Mg5Pt2Ag (Pbam) by r²SCAN => resistivity times mean free path along worst axis 14.7 ×10⁻¹⁶ Ω m²
triclinic C11H10N2O2S2 (P-1, no. 2) by HSE06 => calculated band gap 3.26 eV
trigonal Ba3SeTe2 (P-3m1, no. 164) by r²SCAN => band edge's slope at 300 K (conduction edge at a fixed lattice) -0.11 meV/K, band edge's zero point shift (conduction edge at a fixed lattice) -34 meV, band edge's shift at 300 K (conduction edge at a fixed lattice) -56 meV
BaCa2P2 (P-3m1), (10-11) surface, ending in Ca over P, from the bulk band edges by HSE06 => surface ionization energy 3.66 eV
tetragonal lanthanum nickel carbide La2Ni5C3 (P4/mbm, no. 127) by r²SCAN => transmittance of daylight through a film 200 nm thick 0.00 %, plasmonic quality −ε1/ε2 at 555 nm 0.00, reflectance at 555 nm 42 %, contrast of the reflectance between polarisations at 555 nm 11 points
orthorhombic lithium tin selenide Li4SnSe4 (Pnma, no. 62), recoil-free γ-ray resonance absorption by tin-119 by r²SCAN => isomer shift against CaSnO3 or SnO2 (Sn) 1.49 mm/s, quadrupole splitting (Sn) -0.36 mm/s, field gradient Vzz (Sn) 4.31 ×10²¹ V/m², field gradient's asymmetry (Sn) 0.07
Y2MgCoO6 (R-3) by r2SCAN+U => nearest neighbours (Co–O) 1.86 Å, nearest neighbours (Mg–O) 2.02 Å, nearest neighbours (Y–O) 2.23 Å
monoclinic lithium zinc manganese oxide Li4ZnMnO6 (C2, no. 5) by HSE06 => sizes of the largest moments within atomic spheres (Mn) 2.55 μB, sizes of the largest moments within atomic spheres (O) 0.35 μB, sizes of the largest moments within atomic spheres (Zn) 0.24 μB
monoclinic zirconium cobalt silicide Zr3CoSi3 (C2/m, no. 12), Mo(Zr) defect (7-fold site), 1 out of 18 by BLYP => density of states within about 0.4 eV of the Fermi level 0.569 states/eV per atom
cubic antiperovskite AsMg3N by r²SCAN => strongest infrared line 559 cm-1, strongest infrared line's intensity 2522 km/mol, total infrared intensity 5056 km/mol, highest polar longitudinal frequency 629 cm-1
CaCuSbTe3 (P21/m) by MACE-MPA-0 (machine-learned potential) (remark: doubtful: it relaxed to a cell whose proportions differ from the given one's by over 8%) => formation energy -0.58 eV per atom
orthorhombic lithium strontium silicide LiSr2Si3 (Fddd, no. 70) by r2SCAN + SOC (remark: The undoped crystal's own electrons and holes change the coefficient by 10 μV/K or more up to 10²⁰ per cm³ at 300 K, up to 10²⁰ at 600 K and up to 10²¹ at 900 K, and the second set's often at heavier doping and lower temperature too. Those values, of which some even have their sign reversed, hang on the gap, and on giving electrons and holes the same relaxation time. r2SCAN usually makes a gap too narrow. HSE06 gives these bands no gap) => undoped conductivity over relaxation time (c, 300 K) 1.3 ×10¹⁸ per Ω m s, undoped conductivity over relaxation time (c, 600 K) 3.7 ×10¹⁸ per Ω m s, undoped conductivity over relaxation time (c, 900 K) 6.3 ×10¹⁸ per Ω m s
baddeleyite O2Ti by r²SCAN => formation energy -3.30 eV per atom; vs lab value: O2Ti (phase not stated): formation enthalpy = -939.7 kJ/mol, or -3.246 eV/atom (298.15 K)
monoclinic Al2Ga2STe5 (Cm, no. 8) by SevenNet-l3i5 (machine-learned potential) => shear modulus (Hill average) 13.65 GPa, Young's modulus (Hill average) 34.09 GPa, Poisson's ratio (Hill average) 0.249, longitudinal speed of sound in a polycrystal 2.991 km/s, transverse speed of sound in a polycrystal 1.729 km/s, elastic Debye temperature 181.1 K
monoclinic I2NbSe2 (C2/m, no. 12) by HSE06+D3 => mean spacing of the layers 7.138 Å
rhombohedral AsBa2Pt6Si (R-3m, no. 166) by r²SCAN => mean Bader charge (Ba) 1.38 e, mean Bader charge (Pt) -0.70 e, mean Bader charge (Si) 1.39 e, mean Bader charge (As) 0.06 e